Simulation summary

When rock-salt LaN (Fm-3m) is calculated with r2SCAN+rVV10, the cell volume is 148.0 Å³ and the number of atoms in the cell is 8.

When Hf$_2$ZrN$_2$ (R$\bar{3}$m) is calculated with HSE12, the cell volume (hexagonal axes, Z = 3) is 209.8 Å³ and the volume per atom is 13.98 Å³.

When LaP$_5$ (lanthanum pentaphosphide) (P2$_1$/m) is calculated with r²SCAN, the cell volume (Z = 2) is 265.7 Å³.

We ran HSEsol on orthorhombic copper germanate and found that its cell volume (10 atoms) is 120.3 Å³ and its volume per atom is 12.03 Å³.

When NaCaSb (F-43m) is calculated with mBEEF, the cell volume (12 atoms) is 405.0 Å³.

When MgCd2Zn3O6 (C2) is calculated with GGA-PBE, the cell volume is 327.9 Å³ and the number of formula units Z is 2.

We ran SevenNet-0 (machine-learned potential) on Ba$_4$YO$_5$ (I4) and found that its cell volume (Z = 2) is 414.2 Å³.

We ran RPBE on triclinic copper(II) tungstate (remark: it relaxed far from the starting structure) and found that its cell volume is 162.8 Å³ and its number of formula units Z is 2.